Simulation summary

| compound | symmetry | theory | remark | result |
|---|---|---|---|---|
| Ti2PdCuGa4 | Amm2 | PBEsol | - | unit cell volume 239.5 Å³; number of atoms in the cell 16 |
| Rh2GeS5 | C2 | r2SCAN+rVV10 | - | unit cell volume (160 atoms) 3082 Å³; volume per atom 19.26 Å³ |
| monoclinic Sr2SnB6S12 | Cc, #9 | LDA | - | unit cell volume 1673 Å³; number of formula units Z 4; volume per atom 19.92 Å³ |
| orthorhombic ZnNa2SiSe4 | Fmm2, #42 | r²SCAN | - | unit cell volume (32 atoms) 832.4 Å³; volume per atom 26.01 Å³ |
| monoclinic Al5NPAs3 | Cm, #8 | LDA | - | unit cell volume (Z = 2) 374.8 Å³ |
| epsilon-cobalt metal | P4_132, #213 | r²SCAN | - | unit cell volume 218.2 Å³; number of atoms in the cell 20; volume per atom 10.91 Å³ |
| tetragonal BaSrBiSb5 | P4/mmm, #123 | PBE | - | unit cell volume (Z = 1) 249.5 Å³; volume per atom 31.19 Å³ |
| gallium(III) nitride | - | PBEsol+D3(BJ) | - | unit cell volume 45.30 Å³; number of formula units Z 2; volume per atom 11.33 Å³ |
| trigonal CoPdAg2In | P3m1, #156 | MACE-MPA-0 (machine-learned potential) | - | unit cell volume (Z = 1) 93.29 Å³; volume per atom 18.66 Å³ |
| orthorhombic Mn5Al6 | Immm, #71 | HSE06 | doubtful | unit cell volume 346.1 Å³; number of atoms in the cell 22 |
| rhombohedral LiCuBr2 | R-3m, #166 | HSE06+D3 | - | unit cell volume (hexagonal axes, 12 atoms) 287.5 Å³ |
| rhombohedral CuTeAsSe | R3m, #160 | PBEsol | - | unit cell volume (hexagonal axes, 12 atoms) 301.0 Å³; volume per atom 25.09 Å³ |
| trigonal Nb4C3Cl2 | P-3m1, #164 | vdW-DF3-opt2 | - | unit cell volume (9 atoms) 124.5 Å³ |
| orthorhombic Hf4CoGa3 | Pmm2, #25 | PBEsol | - | unit cell volume 139.2 Å³; number of atoms in the cell 8 |
| monoclinic Li3CrH6 | C2/m, #12 | r²SCAN | - | unit cell volume 167.3 Å³; number of formula units Z 2 |
| tetragonal RuPdGa2 | P4/mmm, #123 | PBEsol | - | unit cell volume (4 atoms) 54.98 Å³ |
| FeIrNi2 | Fm-3m | SevenNet-0 (machine-learned potential) | - | unit cell volume 188.9 Å³; number of atoms in the cell 16 |
| NaTlO2 | I41/amd | HSE06 | - | unit cell volume 215.7 Å³; number of atoms in the cell 16; volume per atom 13.48 Å³ |
| TiO | P63/mmc | WC | - | unit cell volume 37.65 Å³; number of formula units Z 2; volume per atom 9.413 Å³ |
| cubic Ti3AlN | Pm-3m, #221 | r²SCAN | - | unit cell volume (Z = 1) 69.50 Å³ |
| monoclinic C4H12Ag2N4O8Pt | P2_1/c, #14 | r2SCAN+D3(BJ) | - | unit cell volume (62 atoms) 618.1 Å³ |
| TaV5C6 | C2/m | PBEsol | - | unit cell volume 219.6 Å³; number of formula units Z 2 |
| cubic germanium diphosphide | Pa-3, #205 | PET-OMat-S (machine-learned potential) | - | unit cell volume (Z = 4) 220.6 Å³; volume per atom 18.38 Å³ |
| monoclinic lanthanum yttrium sulfide | P2_1/m, #11 | r²SCAN | - | unit cell volume (10 atoms) 252.6 Å³ |
| tetragonal Ag2HgSbTe4 | I-42m, #121 | BEEF-vdW | - | unit cell volume (16 atoms) 591.2 Å³; volume per atom 36.95 Å³ |
| cubic La3ThN4 | Pm-3m, #221 | r²SCAN | - | unit cell volume (8 atoms) 145.4 Å³ |
| YB4 | P4/mbm | r2SCAN0 | - | unit cell volume (Z = 4) 201.0 Å³ |
| orthorhombic zirconium titanate | P2_12_12, #18 | PET-OMat-S (machine-learned potential) | - | unit cell volume (12 atoms) 139.5 Å³ |
| tetragonal NbW2CrN2 | P4mm, #99 | r²SCAN | - | unit cell volume (6 atoms) 69.25 Å³ |
| hexagonal Hf4C2GeZn | P-6m2, #187 | HSE06 | - | unit cell volume (8 atoms) 129.7 Å³; volume per atom 16.21 Å³ |
| tetragonal MgGa2Te4 | I-4, #82 | r²SCAN | - | unit cell volume 457.5 Å³; number of atoms in the cell 14; volume per atom 32.68 Å³ |
| tetragonal Mn4AlGa3Ge4 | I4mm, #107 | PBEsol | - | unit cell volume (24 atoms) 345.5 Å³ |